Computed values

crystal & space group & method & result \\
\hline
Na5Li3Nb8O24 & R-3 & a symmetry test for piezoelectricity & size of the longitudinal piezoelectric coefficient d along c 0.0 pC/N; largest coupling of a longitudinal thickness vibration 0.0 %; largest longitudinal piezoelectric strain coefficient 0.0 pC/N; largest longitudinal piezoelectric stress coefficient 0.00 C/m²; largest transverse coefficient e31,f of a clamped film 0.00 C/m²; largest longitudinal piezoelectric voltage coefficient 0 mV m/N \\
CaMg$_{2}$GaN$_{3}$ & R3m & r²SCAN, for one domain at 0 K & size of the longitudinal piezoelectric coefficient d along c 2.4 pC/N \\
CdTiO3 & Pna21 & r²SCAN, for one domain at 0 K & size of the longitudinal piezoelectric coefficient d along c 49.6 pC/N \\
lithium metasilicate & Cmc2$_{1}$ & r²SCAN+rVV10, for one domain at 0 K & size of the longitudinal piezoelectric coefficient d along c 10.4 pC/N \\
tetragonal LiYO$_{2}$ & - & a symmetry test for piezoelectricity & size of the longitudinal piezoelectric coefficient d along c 0.0 pC/N; largest coupling of a longitudinal thickness vibration 0.0 %; largest longitudinal piezoelectric strain coefficient 0.0 pC/N; largest longitudinal piezoelectric stress coefficient 0.00 C/m²; largest transverse coefficient e31,f of a clamped film 0.00 C/m²; largest longitudinal piezoelectric voltage coefficient 0 mV m/N \\
CaMgAsH & P3m1 & r²SCAN, for one domain at 0 K & size of the longitudinal piezoelectric coefficient d along c 216.5 pC/N \\
sodium calcium orthosilicate & Pc & PBEsol, for one domain at 0 K & size of the longitudinal piezoelectric coefficient d along c 19.7 pC/N \\
BaTaVO6 & Pc & r²SCAN, for one domain at 0 K & size of the longitudinal piezoelectric coefficient d along c 4.4 pC/N \\
HoAl3(BO3)4 & R32 & r²SCAN, for one domain at 0 K & size of the longitudinal piezoelectric coefficient d along c 0.0 pC/N \\
zinc-blende cuprous chloride & F$\bar{4}$3m & r²SCAN+rVV10, for one domain at 0 K & size of the longitudinal piezoelectric coefficient d along c 0.0 pC/N \\
BeTiO3 & R3c & r²SCAN, for one domain at 0 K & size of the longitudinal piezoelectric coefficient d along c 28.9 pC/N \\
PbCl2-type barium bromochloride & - & a symmetry test for piezoelectricity & size of the longitudinal piezoelectric coefficient d along c 0.0 pC/N; largest coupling of a longitudinal thickness vibration 0.0 %; largest longitudinal piezoelectric strain coefficient 0.0 pC/N; largest longitudinal piezoelectric stress coefficient 0.00 C/m²; largest longitudinal piezoelectric voltage coefficient 0 mV m/N; hydrostatic piezoelectric coefficient 0.0 pC/N \\